Computed values

Hf2 S1 Se7 Zr2 (No. 156) by r2SCAN+rVV10 => harmonic average of the effective mass of holes over crystal directions 0.289 m0
Pb3 S1 Sn1 Te3 (No. 8) by DFT-r2SCAN (remark: doubtful) => harmonic average of the effective mass of holes over crystal directions 0.180 m0
Ga₂Al₅N₇ (gallium aluminum nitride) (No. 12) by DFT-PBEsol (remark: doubtful) => harmonic average of the effective mass of holes over crystal directions 0.776 m0
Au1 Br2 Cl1 K4 (No. 10) by DFT-r2SCAN (remark: doubtful) => harmonic average of the effective mass of holes over crystal directions 1.893 m0
cubic perovskite KMnCl₃, at a pressure of 2 GPa by DFT-HSE06 => harmonic average of the effective mass of holes over crystal directions 1.041 m0, largest local magnetic moment (spin contribution) 4.530 μB; vs measured: KMnCl3 (β, Pnma) at ambient pressure: ordered moment 3.78 μB (for Mn, spiral magnetic structure)
Cs₂PdS₂ (cesium palladium sulfide) (No. 71) by DFT-PBEsol => harmonic average of the effective mass of holes over crystal directions 1.080 m0
Ag3 K2 Li1 O8 V2 (No. 81), +2% (001) biaxial strain, out-of-plane dimension fixed by DFT-r2SCAN => harmonic average of the effective mass of holes over crystal directions 1.699 m0, strain energy per atom 4.985 meV per atom, direction-averaged in-plane stress σip (positive for tension) 2.916 GPa
Bi2Te2ICl (P3m1) by r2SCAN+D3(BJ) => harmonic average of the effective mass of holes over crystal directions 1.086 m0
InNiF₃ (indium nickel fluoride) (No. 221) by DFT-PBEsol => harmonic average of the effective mass of holes over crystal directions 1.456 m0, largest local magnetic moment (spin contribution) 1.528 μB
Cd1 Li2 S1 Se2 Si1 Te1 (No. 8) by DFT-r2SCAN => harmonic average of the effective mass of holes over crystal directions 1.127 m0, frequency of the highest optical mode at Γ in the computed cell 490.7 cm^-1, ΔE_mix vs. Cm Li₂CdSiSe₃Te and Cm Li₂CdSiS₃Te -2.830 meV per atom
C2 Mg1 Ni1 O6 (No. 148) by DFT-r2SCAN (remark: doubtful) => harmonic average of the effective mass of holes over crystal directions 2.880 m0
CdHgZn₂Te₄ (cadmium mercury zinc telluride) (No. 82) by DFT (LDA) => harmonic average of the effective mass of holes over crystal directions 0.116 m0
Bi1 Ca4 I1 S1 Se1 (No. 119) by LDA (VWN) (remark: doubtful) => harmonic average of the effective mass of holes over crystal directions 0.393 m0
defect chalcopyrite CdAl2Te4 (I-4) by PBEsol+D3 => harmonic average of the effective mass of holes over crystal directions 0.323 m0
Cd₂HgZnS₄ (cadmium mercury zinc sulfide) (No. 6), (001)-plane biaxial strain: -1.5% by DFT (LDA) => harmonic average of the effective mass of holes over crystal directions 0.285 m0, strain energy per atom 2.885 meV per atom, direction-averaged in-plane stress σip (positive for tension) -1.341 GPa
tetragonal SiS₂ (No. 122) by rSCAN => harmonic average of the effective mass of holes over crystal directions 1.128 m0
BaZnMgTe3 (Cmcm) by DFT-PBEsol (remark: doubtful: the gap is so narrow that the bands may be inverted) => harmonic average of the effective mass of holes over crystal directions 0.210 m0
CdZrF₆ (cadmium zirconium fluoride) (No. 67), lattice fixed to that of PbZrF₆ by DFT-r2SCAN => harmonic average of the effective mass of holes over crystal directions 2.060 m0, median optical excitation energy 10.62 eV
Pb2 S4 Se1 Sn4 Te1 (No. 8), m/n superlattice, m = 1, n = 1 by DFT-PBEsol => harmonic average of the effective mass of holes over crystal directions 0.201 m0
A-type Y₂O₃ (No. 164), uniaxial strain ε = -2% along [112̄0] by DFT-PBEsol => harmonic average of the effective mass of holes over crystal directions 0.875 m0, strain energy per atom 1.460 meV per atom, uniaxial stress (tension positive) -1.731 GPa
Ge5SSe3Te (R3m) by DFT-r2SCAN => harmonic average of the effective mass of holes over crystal directions 0.415 m0
Bi1 In2 Sb1 Se4 Te2 (No. 8) by r2SCAN+D3(BJ) => harmonic average of the effective mass of holes over crystal directions 0.428 m0, frequency of the highest optical mode at Γ in the computed cell 188.9 cm^-1, ΔE_mix vs. P3m1 InSbSe₂Te and P3m1 InBiSe₂Te -0.105 meV per atom
Sn₃Sc₂Se₆ (tin scandium selenide) (No. 162) by DFT-PBEsol (remark: doubtful: the gap is so narrow that the bands may be inverted) => harmonic average of the effective mass of holes over crystal directions 3.437 m0
LaAuMgSb₂ (lanthanum gold magnesium antimonide) (No. 156) by AM05 => harmonic average of the effective mass of holes over crystal directions 0.135 m0